| Formula | Method | Remark | Result |
|---|---|---|---|
| InBO3(10-11) covered by GaF3(01-12) | r2SCAN+rVV10 | - | work of separation W_sep 1.08 J/m^2; shortest interatomic distance across the interface 1.86 Å; interface dipole Δ 1.96 eV |
| R-3m LiPb(10-11) on Pm-3m ZrRh3(100) | r2SCAN+rVV10 | - | work of separation W_sep 2.78 J/m^2; shortest interatomic distance across the interface 2.61 Å; ΔΦ (film relative to the substrate) -0.73 eV |
| CaS(100) covered by hexagonal CdS(10-10) | r2SCAN+rVV10 | - | work of separation W_sep 0.518 J/m^2; shortest interatomic distance across the interface 2.68 Å; interface dipole Δ 1.76 eV |
| I4/mmm OsAl2(001) on I-42d CuGaS2(110) | r2SCAN+rVV10 | - | work of separation W_sep 1.69 J/m^2; shortest interatomic distance across the interface 2.31 Å; interface dipole Δ -1.78 eV |
| ZrB2(0001) covered by Pt(111) | r2SCAN+rVV10 | - | work of separation W_sep 6.08 J/m^2; shortest interatomic distance across the interface 2.58 Å; ΔΦ (film relative to the substrate) 1.17 eV |
| I-42m Cu2HgSiTe4(110) on R-3m RbTbSe2(10-14) | r2SCAN+rVV10 | - | work of separation W_sep 0.41 J/m^2; shortest interatomic distance across the interface 2.33 Å; interface dipole Δ 1.00 eV |
| YAlO3(001) covered by rhombohedral LaAlO3(11-20) | r2SCAN+rVV10 | - | work of separation W_sep 3.89 J/m^2; shortest interatomic distance across the interface 1.87 Å; interface dipole Δ -0.03 eV |
| NaBiO3(0001) covered by AlGaAs2(100) [zincblende (110)] | r2SCAN+rVV10 | - | work of separation W_sep 0.22 J/m^2; shortest interatomic distance across the interface 2.85 Å; interface dipole Δ 0.55 eV |
| SnF3(100) covered by cubic GeTe(100) | r2SCAN+rVV10 | - | work of separation W_sep 0.217 J/m^2; shortest interatomic distance across the interface 2.49 Å; interface dipole Δ -0.0498 eV |
| CoB(001) covered by VRh3(111) | r2SCAN+rVV10 | - | work of separation W_sep 4.55 J/m^2; shortest interatomic distance across the interface 2.06 Å; ΔΦ (film relative to the substrate) 0.39 eV |
| RuSe2(100) covered by InGaO3(11-20) | r2SCAN+rVV10 | - | work of separation W_sep 0.963 J/m^2; shortest interatomic distance across the interface 2.20 Å; interface dipole Δ 0.0124 eV |
| SrSnO3(001)/Sb(0001) interface | r2SCAN+rVV10 | this method failed a lab check: a work of adhesion's change between two substrates | work of separation W_sep 0.560 J/m^2; work of adhesion (limited to the metal's work of cohesion) 0.565 J/m^2 |
| C2221 BaNb2O6(010) on Pnnm FeP2(010) | r2SCAN+rVV10 | - | work of separation W_sep 0.838 J/m^2; shortest interatomic distance across the interface 1.58 Å; interface dipole Δ -1.36 eV |
| CdTe(110) covered by InGaSb2(100) [zincblende (110)] | r2SCAN+rVV10 | - | ideal work of separation 0.92 J/m^2; shortest interatomic distance across the interface 2.71 Å; interface dipole Δ -0.04 eV |
| AlInAs2(112) [zincblende (110)] covered by PrH2(111) | r2SCAN+rVV10 | this method failed a lab check: work of separation | work of separation W_sep 1.34 J/m^2 |
| ZnSe(110) covered by SmSF(001) | r2SCAN+rVV10 | - | work of separation W_sep 0.66 J/m^2; shortest interatomic distance across the interface 2.42 Å; interface dipole Δ -0.27 eV |
| Pnma Sr3GeO(100) on P21/m HfS3(001) | r2SCAN+rVV10 | - | work of separation W_sep 1.32 J/m^2; shortest interatomic distance across the interface 2.82 Å |
| Pm-3m TmAu(111) on R-3m Bi2GeTe4(0001) | r2SCAN+rVV10 | this method failed a lab check: work of separation | work of separation W_sep 2.10 J/m^2 |
| I4/mcm TlInTe2(100) on P-3m1 CaCd2P2(0001) | r2SCAN+rVV10 | - | work of separation W_sep 0.365 J/m^2; shortest interatomic distance across the interface 2.95 Å; interface dipole Δ 0.231 eV |
| Ag3PS4(100) covered by KErS2(0001) | r2SCAN+rVV10 | - | work of separation W_sep 0.796 J/m^2; shortest interatomic distance across the interface 2.52 Å; interface dipole Δ -3.18 eV |
| P3121 GeO2(10-11) on Pm-3m Ca3BiN(110) | r2SCAN+rVV10 | - | work of separation W_sep 1.98 J/m^2; shortest interatomic distance across the interface 1.77 Å; interface dipole Δ 3.63 eV |
| YbHg(110) covered by LaCuO3(01-12) | r2SCAN+rVV10 | - | work of separation W_sep 5.90 J/m^2; shortest interatomic distance across the interface 2.09 Å; ΔΦ (film relative to the substrate) 2.75 eV |
| RuAl(110) covered by AlB2-type YSi2(10-10), lattice match 3 | r2SCAN+rVV10 | - | work of separation W_sep 3.54 J/m^2; shortest interatomic distance across the interface 2.29 Å; ΔΦ (film relative to the substrate) -0.176 eV |
| Ba2HfS4(001) covered by Ge(111) | r2SCAN+rVV10 | - | work of separation W_sep 0.738 J/m^2; shortest interatomic distance across the interface 2.36 Å; interface dipole Δ 1.92 eV |
| CuInS2(110) covered by NdAlO3(10-14) | r2SCAN+rVV10 | - | work of separation W_sep 0.836 J/m^2; shortest interatomic distance across the interface 2.02 Å; interface dipole Δ -1.07 eV |
| GaP(110) covered by SrNb2O6(010) | r2SCAN+rVV10 | - | work of separation W_sep 0.58 J/m^2; shortest interatomic distance across the interface 1.99 Å; interface dipole Δ -1.15 eV |
| CaF2(111) covered by BiS2(10-1) | r2SCAN+rVV10 | - | work of separation W_sep 0.369 J/m^2; shortest interatomic distance across the interface 2.75 Å; interface dipole Δ 0.556 eV |
| In6WO12(11-20) covered by Al(100), lattice match 2 | r2SCAN+rVV10 | this method failed a lab check: work of separation | work of separation W_sep 2.08 J/m^2 |
| ZnGa2O4(111) covered by monoclinic MoO2(100) | r2SCAN+rVV10 | this method failed a lab check: work of separation | work of separation W_sep 1.63 J/m^2 |
| AlO2H(100) covered by MgSe(100) | r2SCAN+rVV10 | - | work of separation W_sep 0.33 J/m^2; shortest interatomic distance across the interface 2.21 Å; interface dipole Δ 0.32 eV |
| Pnma Sb2S3(100) on Fm-3m BaF2(111) | r2SCAN+rVV10 | - | work of separation W_sep 0.24 J/m^2; shortest interatomic distance across the interface 2.59 Å; interface dipole Δ 0.23 eV |
| NdS2(100) covered by GaAs(100) | r2SCAN+rVV10 | - | work of separation W_sep 1.01 J/m^2; shortest interatomic distance across the interface 2.55 Å; interface dipole Δ 0.0532 eV |